Simulation summary

According to r2SCAN, trigonal IrInO in No. 147 has a unit cell volume of 1032 Å³, a number of formula units Z of 24 and a volume per atom of 14.33 Å³.
At the r2SCAN level, monoclinic CrNbH₇ in No. 15 shows a unit cell volume of 333.4 Å³, a number of atoms in the cell of 36 and a volume per atom of 9.260 Å³.
At the r2SCAN level, C15 Cu₂Mg shows a unit cell volume (Z = 8) of 336.7 Å³ and a volume per atom of 14.03 Å³.
According to SevenNet-0 (machine-learned potential), cubic RuScBa₂O₆ in No. 225 has a unit cell volume (40 atoms) of 558.0 Å³.
According to r2SCAN, monoclinic Mo₅Nb in No. 10 has a unit cell volume (Z = 1) of 95.88 Å³.
At the HSE06 level, monoclinic Ni₂PtCo₃ in No. 10 (remark: doubtful: the cell isn't fully relaxed) shows a unit cell volume (6 atoms) of 75.61 Å³.
According to PBEsol, tetragonal In₄GeO₃ in No. 139 has a unit cell volume of 262.4 Å³ and a number of atoms in the cell of 16.
At the r²SCAN+rVV10+SOC level, tetragonal CaBaF₄ in No. 141 shows a unit cell volume of 389.8 Å³, a number of atoms in the cell of 24 and a volume per atom of 16.24 Å³.
At the HSE06 level, monoclinic HgBa₂PSb in No. 11 shows a unit cell volume of 360.3 Å³ and a number of formula units Z of 2.
At the PET-OMAD-S (machine-learned potential) level, perovskite HfBaS₃ shows a unit cell volume of 478.1 Å³ and a number of atoms in the cell of 20.
At the PBE level, LiNbO3-type TaLiO₃ shows a unit cell volume (hexagonal axes, 30 atoms) of 324.7 Å³.
At the PBEsol level, hexagonal CoMnGe in No. 194 shows a unit cell volume (6 atoms) of 70.29 Å³.
At the r2SCAN level, monoclinic Ga₅InN₄ in No. 12 shows a unit cell volume (80 atoms) of 1103 Å³.
According to rev-vdW-DF2, orthorhombic Cr₂SbBr₂I in No. 25 has a unit cell volume (6 atoms) of 159.3 Å³.
According to r²SCANh, RbLuO2 in R-3m has a unit cell volume (hexagonal axes, 12 atoms) of 194.3 Å³ and a volume per atom of 16.19 Å³.
At the r2SCAN level, La27RuIr17 in P1 shows a unit cell volume (Z = 1) of 1199 Å³ and a volume per atom of 26.64 Å³.
At the PBEsol level, monoclinic Si₂SnGe in No. 9 shows a unit cell volume of 380.8 Å³ and a number of formula units Z of 4.
According to r2SCAN, hexagonal GaTmSi in No. 187 has a unit cell volume of 56.22 Å³, a number of atoms in the cell of 3 and a volume per atom of 18.74 Å³.
According to PBE, cubic Mg₃As₂ in No. 224 has a unit cell volume (Z = 2) of 244.5 Å³.
According to PBEsol, rhombohedral VAgO₃ in No. 167 has a unit cell volume (hexagonal axes) of 310.2 Å³ and a number of atoms in the cell of 30.
At the r2SCAN level, tetragonal SnRu₄Sc₅ in No. 123 shows a unit cell volume of 175.0 Å³, a number of formula units Z of 1 and a volume per atom of 17.50 Å³.
According to r2SCAN, Na3FeO2 in Ibam has a unit cell volume (24 atoms) of 337.9 Å³ and a volume per atom of 14.08 Å³.
According to r2SCAN, tetragonal Mo₈W in No. 139 has a unit cell volume of 282.1 Å³, a number of atoms in the cell of 18 and a volume per atom of 15.67 Å³.
At the HSE06+D3 level, orthorhombic AuHgTeI in No. 51 shows a unit cell volume (16 atoms) of 500.3 Å³ and a volume per atom of 31.27 Å³.